Simulation summary

DFT-r2SCAN gives LaY₃ [R-3m, #166] (remark: metallic, and in good metals electrons carry most of the heat) a K/G of 1.59, a longitudinal speed of sound of 3.67 km/s, a speed of sound (transverse waves) of 2.15 km/s, an average speed of sound of 2.38 km/s, a Debye temperature θD of 217 K and a lower limit of lattice thermal conductivity of 0.41 W/(m·K).
In experiments on MnSe (Fm-3m), the Debye temperature is 360 K (cubic). DFT-r2SCAN predicts that alpha-MnSe [Fm-3m, #225] has a K/G of 1.77, a longitudinal speed of sound of 4.77 km/s, a speed of sound (transverse waves) of 2.71 km/s, an average speed of sound of 3.01 km/s, a Debye temperature θD of 331 K and a lower limit of lattice thermal conductivity of 0.77 W/(m·K).
DFT-r2SCAN predicts that La₃Ag₃Ga₈ [Immm, #71] (remark: metallic, and in good metals electrons carry most of the heat) has a K/G of 1.81, a longitudinal speed of sound of 4.23 km/s, a speed of sound (transverse waves) of 2.38 km/s, an average speed of sound of 2.65 km/s, a Debye temperature θD of 288 K and a lower limit of lattice thermal conductivity of 0.67 W/(m·K).
DFT-r2SCAN predicts that Au₆InSn [I4/mmm, #139] (remark: metallic, and in good metals electrons carry most of the heat) has a K/G of 5.68, a longitudinal speed of sound of 3.01 km/s, a speed of sound (transverse waves) of 1.13 km/s, an average speed of sound of 1.29 km/s, a Debye temperature θD of 143 K and a lower limit of lattice thermal conductivity of 0.41 W/(m·K).
DFT-r2SCAN predicts that Hf3Ru4Al [Pmmm] (remark: metallic, and in good metals electrons carry most of the heat) has a K/G of 2.01, a longitudinal speed of sound of 5.30 km/s, a speed of sound (transverse waves) of 2.90 km/s, an average speed of sound of 3.23 km/s, a Debye temperature θD of 382 K and a lower limit of lattice thermal conductivity of 0.97 W/(m·K).
r2SCAN+U gives β-U₃O₈ a K/G of 2.61, a longitudinal speed of sound of 5.32 km/s, a speed of sound (transverse waves) of 2.68 km/s, an average speed of sound of 3.00 km/s, a Debye temperature θD of 359 K and a lower limit of lattice thermal conductivity of 0.96 W/(m·K).
DFT-r2SCAN predicts that NbIr₅Ga₄ [P4/mmm, #123] (remark: metallic, and in good metals electrons carry most of the heat) has a K/G of 2.65, a longitudinal speed of sound of 4.97 km/s, a speed of sound (transverse waves) of 2.49 km/s, an average speed of sound of 2.80 km/s, a Debye temperature θD of 344 K and a lower limit of lattice thermal conductivity of 0.94 W/(m·K).
r2SCAN+rVV10 gives SbO₂H₅Cl₆ [C2/c, #15] a K/G of 2.20, a longitudinal speed of sound of 2.87 km/s, a speed of sound (transverse waves) of 1.53 km/s, an average speed of sound of 1.71 km/s, a Debye temperature θD of 197 K and a lower limit of lattice thermal conductivity of 0.50 W/(m·K).
DFT-r2SCAN predicts that Nb₅Au [Cmmm, #65] (remark: metallic, and in good metals electrons carry most of the heat) has a K/G of 2.94, a longitudinal speed of sound of 5.11 km/s, a speed of sound (transverse waves) of 2.47 km/s, an average speed of sound of 2.78 km/s, a Debye temperature θD of 317 K and a lower limit of lattice thermal conductivity of 0.82 W/(m·K).
DFT-r2SCAN gives CaIrPN [P4/nmm] (remark: metallic, and in good metals electrons carry most of the heat) a K/G of 1.76, a longitudinal speed of sound of 6.04 km/s, a speed of sound (transverse waves) of 3.43 km/s, an average speed of sound of 3.81 km/s, a Debye temperature θD of 459 K and a lower limit of lattice thermal conductivity of 1.2 W/(m·K).
r2SCAN+rVV10 predicts that Ba₈Rh₂Pt [C2/m, #12] (remark: metallic, and in good metals electrons carry most of the heat) has a K/G of 2.30, a longitudinal speed of sound of 2.02 km/s, a speed of sound (transverse waves) of 1.06 km/s, an average speed of sound of 1.18 km/s, a Debye temperature θD of 98 K and a lower limit of lattice thermal conductivity of 0.18 W/(m·K).
DFT-r2SCAN gives Ba₅Ag₂Sn [I4/mcm, #140] (remark: metallic, and in good metals electrons carry most of the heat) a K/G of 2.32, a longitudinal speed of sound of 2.48 km/s, a speed of sound (transverse waves) of 1.30 km/s, an average speed of sound of 1.45 km/s, a Debye temperature θD of 125 K and a lower limit of lattice thermal conductivity of 0.24 W/(m·K).
DFT-r2SCAN predicts that Y₂MgZn₇ [P-4m2, #115] (remark: metallic, and in good metals electrons carry most of the heat) has a K/G of 3.84, a longitudinal speed of sound of 4.15 km/s, a speed of sound (transverse waves) of 1.82 km/s, an average speed of sound of 2.06 km/s, a Debye temperature θD of 232 K and a lower limit of lattice thermal conductivity of 0.62 W/(m·K).
DFT-r2SCAN gives Sc₃RuIr₂Ge₃ [Amm2, #38] (remark: metallic, and in good metals electrons carry most of the heat) a K/G of 1.86, a longitudinal speed of sound of 5.57 km/s, a speed of sound (transverse waves) of 3.12 km/s, an average speed of sound of 3.47 km/s, a Debye temperature θD of 407 K and a lower limit of lattice thermal conductivity of 1.0 W/(m·K).
DFT-r2SCAN gives BaLu₂O₄ [Pnma, #62] a K/G of 1.91, a longitudinal speed of sound of 5.10 km/s, a speed of sound (transverse waves) of 2.84 km/s, an average speed of sound of 3.16 km/s, a Debye temperature θD of 383 K and a lower limit of lattice thermal conductivity of 0.99 W/(m·K).
DFT-r2SCAN gives BaMg₂Ga₆ [Immm, #71] (remark: metallic, and in good metals electrons carry most of the heat) a K/G of 1.59, a longitudinal speed of sound of 4.17 km/s, a speed of sound (transverse waves) of 2.44 km/s, an average speed of sound of 2.70 km/s, a Debye temperature θD of 287 K and a lower limit of lattice thermal conductivity of 0.64 W/(m·K).
DFT-r2SCAN predicts that Hf₂PdN [Cmcm, #63] (remark: metallic, and in good metals electrons carry most of the heat) has a K/G of 2.74, a longitudinal speed of sound of 4.73 km/s, a speed of sound (transverse waves) of 2.34 km/s, an average speed of sound of 2.63 km/s, a Debye temperature θD of 318 K and a lower limit of lattice thermal conductivity of 0.86 W/(m·K).
DFT-r2SCAN predicts that Au₃Ge [I4/mmm, #139] (remark: metallic, and in good metals electrons carry most of the heat) has a K/G of 12.5, a longitudinal speed of sound of 3.00 km/s, a speed of sound (transverse waves) of 0.81 km/s, an average speed of sound of 0.92 km/s, a Debye temperature θD of 105 K and a lower limit of lattice thermal conductivity of 0.38 W/(m·K).
r2SCAN+rVV10 gives HgCd₃Se₄ [P-43m, #215] a K/G of 3.85, a longitudinal speed of sound of 3.41 km/s, a speed of sound (transverse waves) of 1.50 km/s, an average speed of sound of 1.69 km/s, a Debye temperature θD of 165 K and a lower limit of lattice thermal conductivity of 0.38 W/(m·K).
DFT-r2SCAN predicts that Pd12Cu3In [P4/mmm] (remark: metallic, and in good metals electrons carry most of the heat) has a K/G of 3.81, a longitudinal speed of sound of 4.57 km/s, a speed of sound (transverse waves) of 2.02 km/s, an average speed of sound of 2.27 km/s, a Debye temperature θD of 277 K and a lower limit of lattice thermal conductivity of 0.80 W/(m·K).
DFT-r2SCAN gives TaNbNi2B2 [Amm2] (remark: metallic, and in good metals electrons carry most of the heat) a K/G of 1.68, a longitudinal speed of sound of 6.76 km/s, a speed of sound (transverse waves) of 3.89 km/s, an average speed of sound of 4.32 km/s, a Debye temperature θD of 578 K and a lower limit of lattice thermal conductivity of 1.6 W/(m·K).
DFT-r2SCAN gives YMgPdAu [F-43m, #216] (remark: metallic, and in good metals electrons carry most of the heat) a K/G of 5.79, a longitudinal speed of sound of 3.62 km/s, a speed of sound (transverse waves) of 1.36 km/s, an average speed of sound of 1.54 km/s, a Debye temperature θD of 170 K and a lower limit of lattice thermal conductivity of 0.48 W/(m·K).
DFT-r2SCAN predicts that Au₂RhIn [P4/mmm, #123] (remark: metallic, and in good metals electrons carry most of the heat) has a K/G of 3.00, a longitudinal speed of sound of 3.95 km/s, a speed of sound (transverse waves) of 1.90 km/s, an average speed of sound of 2.14 km/s, a Debye temperature θD of 247 K and a lower limit of lattice thermal conductivity of 0.65 W/(m·K).
r2SCAN+rVV10 predicts that Cd₂ZnSe₃ [Imm2, #44] has a K/G of 3.17, a longitudinal speed of sound of 3.85 km/s, a speed of sound (transverse waves) of 1.81 km/s, an average speed of sound of 2.04 km/s, a Debye temperature θD of 205 K and a lower limit of lattice thermal conductivity of 0.47 W/(m·K).
r2SCAN+rVV10 predicts that SrBi [P6₃/mmc, #194] (remark: metallic, and in good metals electrons carry most of the heat) has a K/G of 1.86, a longitudinal speed of sound of 3.02 km/s, a speed of sound (transverse waves) of 1.69 km/s, an average speed of sound of 1.88 km/s, a Debye temperature θD of 165 K and a lower limit of lattice thermal conductivity of 0.31 W/(m·K).
DFT-r2SCAN gives Y₈PtIn₂ [C2/m, #12] (remark: metallic, and in good metals electrons carry most of the heat) a K/G of 2.53, a longitudinal speed of sound of 3.72 km/s, a speed of sound (transverse waves) of 1.89 km/s, an average speed of sound of 2.12 km/s, a Debye temperature θD of 206 K and a lower limit of lattice thermal conductivity of 0.44 W/(m·K).
DFT-r2SCAN predicts that CdZnS₂ [Pmc2₁, #26] has a K/G of 2.85, a longitudinal speed of sound of 4.72 km/s, a speed of sound (transverse waves) of 2.31 km/s, an average speed of sound of 2.59 km/s, a Debye temperature θD of 274 K and a lower limit of lattice thermal conductivity of 0.65 W/(m·K).
DFT-r2SCAN predicts that CoIr₇ [Fm-3m, #225] (remark: metallic, and in good metals electrons carry most of the heat) has a K/G of 1.64, a longitudinal speed of sound of 5.50 km/s, a speed of sound (transverse waves) of 3.19 km/s, an average speed of sound of 3.54 km/s, a Debye temperature θD of 438 K and a lower limit of lattice thermal conductivity of 1.1 W/(m·K).
DFT-r2SCAN predicts that AgZn₇Ga₄ [P-3m1, #164] (remark: metallic, and in good metals electrons carry most of the heat) has a K/G of 3.90, a longitudinal speed of sound of 3.78 km/s, a speed of sound (transverse waves) of 1.65 km/s, an average speed of sound of 1.87 km/s, a Debye temperature θD of 222 K and a lower limit of lattice thermal conductivity of 0.63 W/(m·K).
DFT-r2SCAN gives Y₄NiAg₃ [P4/mmm, #123] (remark: metallic, and in good metals electrons carry most of the heat) a K/G of 2.65, a longitudinal speed of sound of 4.10 km/s, a speed of sound (transverse waves) of 2.06 km/s, an average speed of sound of 2.31 km/s, a Debye temperature θD of 243 K and a lower limit of lattice thermal conductivity of 0.57 W/(m·K).
DFT-r2SCAN gives Rh₃Pt₃Sn₂ [Pmmm, #47] (remark: metallic, and in good metals electrons carry most of the heat) a K/G of 2.28, a longitudinal speed of sound of 4.86 km/s, a speed of sound (transverse waves) of 2.56 km/s, an average speed of sound of 2.86 km/s, a Debye temperature θD of 341 K and a lower limit of lattice thermal conductivity of 0.89 W/(m·K).
DFT-r2SCAN predicts that HfPd₁₂Sn₃ [P4/mmm, #123] (remark: metallic, and in good metals electrons carry most of the heat) has a K/G of 2.51, a longitudinal speed of sound of 4.73 km/s, a speed of sound (transverse waves) of 2.41 km/s, an average speed of sound of 2.70 km/s, a Debye temperature θD of 320 K and a lower limit of lattice thermal conductivity of 0.84 W/(m·K).